DFT results

formula; symmetry; case; theory; remark; result
MgMoN2; #194; biaxial ε∥ = +1.5%, (10-10) plane; vdW-DF3-opt1; -; lowest ω_opt(Γ) (< 0 if imaginary) 113.3 cm⁻¹
In5GaAlN7; #160; -0.5% [0001] uniaxial strain; DFT (r2SCAN); doubtful; directional harmonic mean hole mass ⟨1/mh*⟩⁻¹ 0.688 mₑ
K4CeHo3O8; #166; -; r²SCAN+U; -; electron effective mass m* 0.74 mₑ
La4YMg3; #123; -; DFT (r2SCAN); -; "mean net atomic charge of La from Bader analysis 0.50 e; mean net atomic charge of Y from Bader analysis -0.16 e; mean net atomic charge of Mg from Bader analysis -0.61 e"
La2FeTiSiN3; P4/nmm; no spin; DFT (r2SCAN); -; "mass per unit volume 6.06 g/cm3; energy of cohesion 5.84 eV per atom; density of states at the Fermi level 0.288 per eV per atom"
Rb2LaAtO6; #166; -; DFT (r2SCAN); -; formation energy from the elements -1.63 eV per atom
Al35SnAs36; #164; -; DFT (r2SCAN); -; "shear modulus G 42 GPa; Young's modulus of elasticity 110 GPa"
Ti6C2O; #136; dilute zirconium on the titanium site; DFT (r2SCAN); -; "E_sol at the solubility limit 0.57 eV; relaxation volume ΔV_rel 6.1 Å³ per solute atom"
alpha-SnO; P4/nmm; F on O's site next to Ga on Sn's site; hybrid DFT (HSE06); shallow levels aren't counted; "maximum stable charge 2 e; minimum stable defect charge q 0 e"
SrRhRuO6; P312; -; hybrid DFT (HSE06); -; calculated lowest direct bandgap 1.29 eV
BeF2; #63; -; hybrid DFT (HSE06); -; calculated bandgap energy 10.91 eV
HfSiO4; #141; pair made of boron on the silicon site and antisite silicon on the hafnium sublattice; PBE0; the host may rearrange around B_Si–Si_Hf(+2); metastable charge-state transition level (+2/+1) referenced to the VBM 0.91 eV
MgTa5Ir6; #71; -; DFT (r2SCAN); metallic, and in good metals electrons carry most of the heat; "ratio of bulk to shear moduli (K/G) 2.11; longitudinal sound velocity 4.92 km/s; transverse wave speed cT 2.65 km/s; mean sound velocity vm 2.96 km/s; θ_Debye 352 K; amorphous limit of the lattice thermal conductivity 0.91 W/(m·K)"
BaLaAgSe2S; Cmcm; Zr on La's site, in the growth that favours it most; r²SCAN+rVV10 with HSE06 band edges; further charges may be stable; energy of defect formation with the Fermi level at the gap centre 0.72 eV
CsK5I6; #12; -; r²SCAN+rVV10; -; energy separation ΔE to the next valence band 0.00 eV
non-crystalline Si16.7Al10.9P6.5O65.9; -; -; r²SCAN+rVV10; "a learned potential made the glass; this method failed its lab check; its conductivities tend to be low"; "AF thermal conductivity at 300 K 0.885 W/(m·K); thermal diffusivity at 300 K 0.502 mm²/s"
Sr2FeCrAsO3; P4/nmm; -; hybrid DFT (HSE06); -; "high-frequency dielectric constant ε∞ 20.5; refractive index (RI) 4.52; birefringence magnitude 2.973; R (below Eg) 0.407; high-frequency polarizability α∞ 25.3 Å³ per formula unit"
TiMn3Pt12; P4/mmm; -; DFT (r2SCAN); -; "Mn spin moment magnitude (with SOC) 4.07 μ_B; spin contribution to the total magnetic moment with SOC 13.67 μB per formula unit"
CsBiZnTe3; #63; -; r²SCAN+rVV10; -; "Cs RMS displacement per axis at 0 K 0.051 Å; Bi RMS displacement per axis at 0 K 0.039 Å; Zn RMS displacement per axis at 0 K 0.052 Å; Te RMS displacement per axis at 0 K 0.042 Å"
LaTeF; P-6m2; -; DFT (r2SCAN); -; highest polar longitudinal optical phonon frequency 312 cm⁻¹
La2ScCrS6; #14; -; DFT (r2SCAN); -; "electric field gradient Vzz at La -7.22 ×10²¹ V/m²; asymmetry parameter η of the La EFG tensor 0.19; magnitude of e²qQ/h at the La site 36.0 MHz; highest La NQR frequency 7.68 MHz; electric field gradient Vzz at Sc 1.39 ×10²¹ V/m²; asymmetry parameter η of the Sc EFG tensor 0.58"
Li5Fe3Ti2O10; #1; -; r²SCAN+U; -; magnetization M 0.00 μB per atom
Zn9B2N8; #198; -; DFT (r2SCAN); -; average volume per atom 10.6 Å3/atom
La3Pd4; #63; -; DFT (r2SCAN); -; "400–700 nm absorption cross section per volume of a sphere in water in the small-particle limit 18 μm²/μm³; 700–1350 nm absorption cross section per volume of a sphere in water in the small-particle limit 6.2 μm²/μm³"
amorphous CaMgSi2O6; -; Cu on Mg's site, mean over sites; hybrid DFT (HSE06); "this method missed its lab check; a learned potential made the glass; HSE06 spreads holes too much in silica"; "vertical transition level (+1 → 0) relative to the valence band maximum 1.45 eV; vertical charge transition level below the CBM, charge +1 to 0 4.25 eV; vertical transition level (0 → -1) relative to the valence band maximum 4.73 eV; vertical charge transition level below the CBM, charge 0 to -1 1.00 eV; vertical transition level (-1 → 0) relative to the valence band maximum 1.45 eV; vertical charge transition level below the CBM, charge -1 to 0 4.28 eV"
C16H15N3O5; #2; -; r²SCAN+rVV10; -; "convex hull distance ΔE_hull 320 meV per atom; energy of cohesion 4.97 eV per atom; mass per unit volume 1.49 g/cm3"
AuSn; P6/mmm; on the lattice of CuSn; DFT-PBEsol; -; lowest ω_opt(Γ) (< 0 if imaginary) -100.5 cm⁻¹
Tm5URu6; Immm; -; DFT (r2SCAN); 4f moments left out; magnetization M 0.00 μB per atom
Ti3Ga on 4H-SiC (0001); -; -; DFT (r2SCAN); -; interfacial energy 0.33 J/m2
V4MoSb4; I4/m; -; DFT (r2SCAN); -; "antimony 5p occupation number per atom 3.5; centre of gravity of the occupied Sb 5p states with respect to the Fermi energy -3.21 eV"
C14H16N2O2; #4; -; r²SCAN+rVV10; -; "carbon 2p occupation number per atom 2.7; DOS-weighted average of E − E_VBM over occupied C 2p states -5.47 eV; hydrogen 1s occupation number per atom 0.7; DOS-weighted average of E − E_VBM over occupied H 1s states -5.70 eV; oxygen 2p occupation number per atom 4.3; DOS-weighted average of E − E_VBM over occupied O 2p states -4.69 eV"
Ca2CuIn3; #8; -; DFT (r2SCAN); -; magnetization M 0.00 μB per atom